Simulation summary

Q: What does HSE06 give for F on C's site next to vanadium (V, which isn't a vacancy) on Si's site in 4H-SiC in P63mc (remark: shallow levels aren't counted)?
A: The minimum stable defect charge q is -1 e.

Task: estimate the HSE06 result for La on Zr's site next to interstitial H in monoclinic ZrO2 in P21/c (remark: shallow levels aren't counted).
Answer: minimum stable defect charge q -2 e

Task: estimate the HSE06 result for the (Al_Hf + Sc_Hf) complex in monoclinic hafnium oxide in No. 14 (remark: shallow levels aren't counted).
Answer: minimum stable defect charge q -2 e